- α-aluminum arsenate, +1.5% biaxial strain in the (0001) plane: DFT (r2SCAN) energy relative to the unstrained cell 1.276 meV/atom, mean in-plane stress, positive in tension 0.969 GPa